Calculated properties

When Co3PdNi2 (space group P4/mmm) is calculated with DFT-PBEsol (remark: another spin order may be lower), the magnetic moment per formula unit is 6.78 μB. We ran DFT-HSE06 on monoclinic TiZrVTe₆ (space group Cm, monoclinic) (remark: another spin order may be lower) and found that its magnetic moment per formula unit is 1.81 μB. We ran DFT-r2SCAN on trigonal CoB₂O₄F (space group P3₂, trigonal) (remark: another spin order may be lower) and found that its magnetic moment per formula unit is 2.0 μB. We ran DFT-r2SCAN on orthorhombic Dy₂Tl₅In (space group Amm2, orthorhombic) (remark: 4f moments left out) and found that its magnetic moment per formula unit is 0.00 μB. When tetragonal CuCoP (space group P4/nmm, tetragonal) is calculated with PBEsol+SOC, the magnetic moment per formula unit is 0.00 μB. We ran B3LYP on AgCu15Al16Se24S8 (space group P1) and found that its magnetic moment per formula unit is 0.00 μB. We ran DFT-r2SCAN on trigonal Ta₃In₃C₂ (space group P3̄m1, trigonal) and found that its magnetic moment per formula unit is 0.00 μB. When monoclinic Co₃Pt₇ (space group C2/m, monoclinic) is calculated with DFT-PBEsol, the magnetic moment per formula unit is 7.78 μB.